r²SCAN+U predicts that Mn2O(BO3) (P21/c) has an elastic constant (C44) of 73.7 GPa, an elastic constant (C55) of 38.4 GPa, an elastic constant (C66) of 39.8 GPa, an elastic constant (C15) of -1.2 GPa, an elastic constant (C25) of 0.9 GPa and an elastic constant (C35) of -8.2 GPa. r2SCAN meta-GGA predicts that NiH (Fm-3m) has an elastic constant (C11) of 297 GPa, an elastic constant (C12) of 179 GPa and an elastic constant (C44) of 84.5 GPa. r2SCAN meta-GGA predicts that trigonal La-Mg-Ga-Al compound LaMgGa2Al2 (P-3m1) has an elastic constant (C11) of 109 GPa, an elastic constant (C12) of 68.6 GPa, an elastic constant (C13) of 34.7 GPa, an elastic constant (C33) of 123 GPa, an elastic constant (C44) of 56.3 GPa and an elastic constant (C14) of -14.5 GPa. r2SCAN meta-GGA predicts that Ba2Sr(AsO4)2 (R-3m) has an elastic constant (C11) of 122 GPa, an elastic constant (C12) of 54.4 GPa, an elastic constant (C13) of 53.2 GPa, an elastic constant (C33) of 171 GPa, an elastic constant (C44) of 36.3 GPa and an elastic constant (C14) of -4.5 GPa. r2SCAN meta-GGA predicts that Lu6WO12 (R-3) has an elastic constant (C11) of 259 GPa, an elastic constant (C12) of 133 GPa, an elastic constant (C13) of 103 GPa, an elastic constant (C33) of 296 GPa, an elastic constant (C44) of 84.7 GPa and an elastic constant (C14) of -11.4 GPa. r2SCAN meta-GGA gives L12 TiPd3 an elastic constant (C11) of 286 GPa, an elastic constant (C12) of 155 GPa and an elastic constant (C44) of 117 GPa. r²SCAN+rVV10 predicts that triclinic C22H23ClN2O3 (P1) has an elastic constant (C24) of 4.2 GPa, an elastic constant (C25) of -2.8 GPa, an elastic constant (C26) of -1.5 GPa, an elastic constant (C34) of 0.8 GPa, an elastic constant (C35) of 4.7 GPa and an elastic constant (C36) of -0.5 GPa. r2SCAN meta-GGA gives orthorhombic yttrium tungsten nitride YWN3 (Ama2) an elastic constant (C44) of 35.5 GPa, an elastic constant (C55) of 93.1 GPa and an elastic constant (C66) of 85.7 GPa. r2SCAN meta-GGA predicts that Ca5TaN4F2 (Amm2) has an elastic constant (C11) of 129 GPa, an elastic constant (C12) of 49.8 GPa, an elastic constant (C13) of 22.8 GPa, an elastic constant (C22) of 120 GPa, an elastic constant (C23) of 41.7 GPa and an elastic constant (C33) of 169 GPa. r2SCAN meta-GGA predicts that monoclinic La-Ni-Ga compound La3Ni2Ga3 (C2/m) has an elastic constant (C11) of 104 GPa, an elastic constant (C12) of 55.6 GPa, an elastic constant (C13) of 23.1 GPa, an elastic constant (C22) of 131 GPa, an elastic constant (C23) of 48.2 GPa and an elastic constant (C33) of 109 GPa. r2SCAN meta-GGA gives monoclinic strontium palladium gallium oxide Sr3PdGa10O20 (C2/m) an elastic constant (C11) of 145 GPa, an elastic constant (C12) of 63.5 GPa, an elastic constant (C13) of 73.6 GPa, an elastic constant (C22) of 200 GPa, an elastic constant (C23) of 86.7 GPa and an elastic constant (C33) of 211 GPa. r2SCAN meta-GGA gives hexagonal Mg-Pt-Al compound Mg3Pt3Al2 (P6_3/mcm) an elastic constant (C11) of 167 GPa, an elastic constant (C12) of 119 GPa, an elastic constant (C13) of 74.3 GPa, an elastic constant (C33) of 198 GPa and an elastic constant (C44) of 30.3 GPa. r2SCAN meta-GGA predicts that monoclinic Ca-Ni-Zn-Al compound CaNi3ZnAl (P2/m) has an elastic constant (C11) of 189 GPa, an elastic constant (C12) of 89.4 GPa, an elastic constant (C13) of 60.3 GPa, an elastic constant (C22) of 224 GPa, an elastic constant (C23) of 74.2 GPa and an elastic constant (C33) of 168 GPa. r²SCAN+rVV10 gives orthorhombic cesium gold telluride CsAuTe (Pmma) an elastic constant (C11) of 21.5 GPa, an elastic constant (C12) of 12.2 GPa, an elastic constant (C13) of 15.8 GPa, an elastic constant (C22) of 25.3 GPa, an elastic constant (C23) of 11.9 GPa and an elastic constant (C33) of 25.4 GPa. r2SCAN meta-GGA predicts that hexagonal calcium yttrium palladium boride CaYPd8B2 (P6/mmm) has an elastic constant (C11) of 231 GPa, an elastic constant (C12) of 113 GPa, an elastic constant (C13) of 88.6 GPa, an elastic constant (C33) of 278 GPa and an elastic constant (C44) of 40.0 GPa. r²SCAN+rVV10 gives tetragonal Ba-La-Bi compound BaLaBi (I4/mmm) an elastic constant (C11) of 52.7 GPa, an elastic constant (C12) of 21.5 GPa, an elastic constant (C13) of 22.4 GPa, an elastic constant (C33) of 58.5 GPa, an elastic constant (C44) of 14.1 GPa and an elastic constant (C66) of 26.0 GPa. r2SCAN meta-GGA gives orthorhombic La4O4SeS2 (Amm2) an elastic constant (C44) of 47.5 GPa, an elastic constant (C55) of 12.4 GPa and an elastic constant (C66) of 49.5 GPa. r2SCAN meta-GGA gives monoclinic Zr2TiNi3PdAs4 (Pm) an elastic constant (C11) of 212 GPa, an elastic constant (C12) of 100 GPa, an elastic constant (C13) of 92.8 GPa, an elastic constant (C22) of 223 GPa, an elastic constant (C23) of 106 GPa and an elastic constant (C33) of 260 GPa. r2SCAN meta-GGA predicts that triclinic La2MoO4(SeO3)2 (P-1) has an elastic constant (C11) of 115 GPa, an elastic constant (C12) of 45.6 GPa, an elastic constant (C13) of 53.4 GPa, an elastic constant (C22) of 99.4 GPa, an elastic constant (C23) of 43.6 GPa and an elastic constant (C33) of 91.2 GPa. r2SCAN meta-GGA gives rhombohedral La-Co-Rh compound La6CoRh (R-3) an elastic constant (C11) of 51.1 GPa, an elastic constant (C12) of 25.6 GPa, an elastic constant (C13) of 22.5 GPa, an elastic constant (C33) of 63.0 GPa, an elastic constant (C44) of 10.2 GPa and an elastic constant (C14) of -1.6 GPa. r2SCAN meta-GGA gives MgCd2O3 (Cc) an elastic constant (C44) of 23.8 GPa, an elastic constant (C55) of 21.3 GPa, an elastic constant (C66) of 32.5 GPa, an elastic constant (C15) of 17.9 GPa, an elastic constant (C25) of -12.9 GPa and an elastic constant (C35) of 1.3 GPa. r2SCAN meta-GGA gives monoclinic zirconium titanium nickel arsenide ZrTi2Ni4As4 (Pm) an elastic constant (C44) of 83.8 GPa, an elastic constant (C55) of 69.5 GPa, an elastic constant (C66) of 75.4 GPa, an elastic constant (C15) of 5.4 GPa, an elastic constant (C25) of 1.5 GPa and an elastic constant (C35) of 7.9 GPa. r²SCAN+rVV10 gives monoclinic Ag2TeSe2S (Cc) an elastic constant (C46) of -2.4 GPa. r2SCAN meta-GGA gives Y3Sc3CoIn2 (P-62m) an elastic constant (C11) of 97.3 GPa, an elastic constant (C12) of 45.4 GPa, an elastic constant (C13) of 48.7 GPa, an elastic constant (C33) of 91.9 GPa and an elastic constant (C44) of 43.7 GPa. r2SCAN meta-GGA predicts that LiScSi2O6 pyroxene (C2/c) has an elastic constant (C46) of -4.9 GPa. r²SCAN+rVV10 predicts that triclinic C12H11NO3 (P-1) has an elastic constant (C11) of 14.8 GPa, an elastic constant (C12) of 6.6 GPa, an elastic constant (C13) of 8.6 GPa, an elastic constant (C22) of 34.4 GPa, an elastic constant (C23) of 10.3 GPa and an elastic constant (C33) of 20.4 GPa. r2SCAN meta-GGA gives orthorhombic magnesium vanadium nitride Mg2VN3 (Cmc2_1) an elastic constant (C11) of 249 GPa, an elastic constant (C12) of 102 GPa, an elastic constant (C13) of 105 GPa, an elastic constant (C22) of 246 GPa, an elastic constant (C23) of 120 GPa and an elastic constant (C33) of 137 GPa. r²SCAN+rVV10 gives orthorhombic barium neptunium sulfide BaNpS3 (Pnma) an elastic constant (C11) of 98.7 GPa, an elastic constant (C12) of 37.2 GPa, an elastic constant (C13) of 58.1 GPa, an elastic constant (C22) of 116 GPa, an elastic constant (C23) of 45.8 GPa and an elastic constant (C33) of 85.1 GPa. r2SCAN meta-GGA gives monoclinic V-W-Al compound VW2Al8 (C2/m) an elastic constant (C44) of 134 GPa, an elastic constant (C55) of 106 GPa, an elastic constant (C66) of 136 GPa, an elastic constant (C25) of -11.5 GPa and an elastic constant (C35) of -14.0 GPa. r2SCAN meta-GGA gives tetragonal Sr-Ag compound Sr8Ag (I4/mmm) an elastic constant (C11) of 14.3 GPa, an elastic constant (C12) of 8.9 GPa, an elastic constant (C13) of 10.5 GPa, an elastic constant (C33) of 22.2 GPa, an elastic constant (C44) of 11.7 GPa and an elastic constant (C66) of 9.5 GPa. r2SCAN meta-GGA predicts that monoclinic SrAg2SiSe2S2 (C2) has an elastic constant (C11) of 66.7 GPa, an elastic constant (C12) of 41.9 GPa, an elastic constant (C13) of 23.2 GPa, an elastic constant (C22) of 101 GPa, an elastic constant (C23) of 37.7 GPa and an elastic constant (C33) of 56.5 GPa. r²SCAN+rVV10 predicts that triclinic Na4Ge2Se5 (P-1) has an elastic constant (C44) of 19.0 GPa, an elastic constant (C55) of 16.5 GPa, an elastic constant (C66) of 18.5 GPa, an elastic constant (C14) of -0.9 GPa, an elastic constant (C15) of 0.7 GPa and an elastic constant (C16) of -5.1 GPa.